{"formula": "Ti2Cr2LaCa3O12", "sg": "No. 1", "xc": "r²SCAN+U", "elastic tensor component C45 [GPa]": -3.1, "elastic tensor component C46 [GPa]": 0.9, "elastic tensor component C56 [GPa]": 0.4}
{"formula": "UNaK2Br6", "sg": "No. 14", "xc": "r²SCAN+U", "E above hull [meV atom⁻¹]": 21, "D_calc [g cm⁻³]": 3.93}